First-principles data

formula, space group, case, functional, surface ionization potential (IP) [eV]
IrMnTiGe, F-43m, "(111) face, Mn-terminated, with Ge beneath, from the bulk band edges", DFT-HSE06, 3.4
distrontium cerium oxide, Pbam, "(100) face, O-terminated, with O and Sr beneath, from the bulk band edges", DFT-r2SCAN, 5.4
GaCdSbSe, R3m, "(11-20) face, GaCdSbSe-terminated, with GaCdSbSe beneath, from the bulk band edges", r2SCAN+rVV10, 5.0
potassium hexafluoroiridate(V), R-3m, "(11-20) face, 7.6 Å thin film", DFT-r2SCAN, 7.4
Al2BP2As, P3m1, "(11-20) face, 7.4 Å thin film", DFT (LDA), 5.5
trizinc diarsenate, P2_1/c, "(001) face, terminated by half a layer of Zn, with O beneath, from the bulk band edges", DFT-r2SCAN, 7.4
2H-barium manganese trioxide, P6_3/mmc, "(10-10) face, Ba-terminated, with O beneath, from the bulk band edges", r2SCAN+U, 4.5
TaRhSr4O8, Cmmm, "(010) face, terminated by 2 O, with 2 Sr beneath, from the bulk band edges", DFT-HSE06, 3.8